First-principles data

We ran r²SCAN, harmonic, at constant volume on Nd2Te3O12 in P-3m1, no. 164 and found that its harmonic heat capacity CV at 298 K (r2SCAN) is 314 J/(mol K).
We ran r2SCAN on LaSn2 in Cmmm, no. 65 and found that its isochoric molar heat capacity at 50 K is 42.0 J/(mol K), its isochoric molar heat capacity at 100 K is 63.3 J/(mol K), its isochoric molar heat capacity at 200 K is 71.7 J/(mol K), its isochoric molar heat capacity at 298 K is 73.5 J/(mol K), its isochoric molar heat capacity at 600 K is 74.4 J/(mol K) and its isochoric molar heat capacity at 1000 K is 74.7 J/(mol K).
We ran r2SCAN on perovskite potassium magnesium fluoride (KMgF3) in Pm-3m, no. 221 and found that its 50 K vibrational entropy is 5.5 J/(mol K), its 100 K vibrational entropy is 29.0 J/(mol K), its 200 K vibrational entropy is 79.0 J/(mol K), its 298 K vibrational entropy is 119.0 J/(mol K), its 600 K vibrational entropy is 199.0 J/(mol K) and its 1000 K vibrational entropy is 261.0 J/(mol K).
We ran r2SCAN on Mn2Co21B6 in Fm-3m and found that its specific heat capacity at 300 K is 0.466 J/(g K) and its Cel is 20 J/(mol K).